r²SCAN predicts that Pt2SnY [P63/mmc] has a cell volume (8 atoms) of 161.6 Å³ and a volume per atom of 20.20 Å³.
r²SCAN predicts that Co2AlSi2 [C2/m] has a cell volume of 120.2 Å³ and a number of atoms in the cell of 10.